When the (010) surface of Ag2AsS2 (Pc, monoclinic) is calculated with r²SCAN+rVV10, the surface ionization energy is 5.4 eV.
When mobile holes (h⁺) in ScBi3S6 (P21/m, monoclinic) is calculated with HSE06 with spin–orbit coupling, the Seebeck coefficient at 600 K (doping 1e+18 per cm³) is 604 μV/K, the Seebeck coefficient at 600 K (doping 1e+19 per cm³) is 406 μV/K, the Seebeck coefficient at 600 K (doping 1e+20 per cm³) is 217 μV/K and the Seebeck coefficient at 600 K (doping 1e+21 per cm³) is 87 μV/K.